Crystal, Space group, Case, Theory, Remark, Result
KBa2LaS4, P2/m, -, r2SCAN+rVV10 shifted to the HSE06 gap, -, calculated onset above band gap 0.69 eV; onset of direct absorption at 10 per μm 3.39 eV; direct absorption at 589 nm 0.00 per μm; efficiency of an ideal solar cell 0.5 μm thick by direct absorption 6.4 %
TiSn3O8, Immm, holes, r2SCAN + SOC, -, Seebeck coefficient at 600 K (doping 1e+18 per cm³) 649 μV/K; Seebeck coefficient at 600 K (doping 1e+19 per cm³) 451 μV/K; Seebeck coefficient at 600 K (doping 1e+20 per cm³) 258 μV/K; Seebeck coefficient at 600 K (doping 1e+21 per cm³) 100 μV/K
HfPd4Pt4, I4/mmm, -, r2SCAN, -, bulk modulus 218 GPa
Rb3AuGe4, #59, -, r2SCAN, -, mean Bader basin volume (Rb) 31.7 Å³; mean Bader basin volume (Au) 31.4 Å³; mean Bader basin volume (Ge) 35.0 Å³
ZrPtGe, F-43m, -, "HSE06, with r2SCAN's spin-orbit correction", -, calculated band gap in the cell 1.43 eV
BaCaMg, #107, at the lattice parameters of BaCaZn, HISS+SOC, -, density of states within about 0.2 eV of the Fermi level 0.953 states/eV per atom; mean Fermi velocity 3.212 10⁵ m/s
orthorhombic barium metaniobate, #20, -, r2SCAN, -, distance to the next valence band 0.00 eV
rhombohedral BiAlO3, -, lead at the bismuth position, r2SCAN with HSE06 band edges, further charges may be stable, transition level above valence band (+1/-1) 1.22 eV; transition level below conduction band (+1/-1) 2.92 eV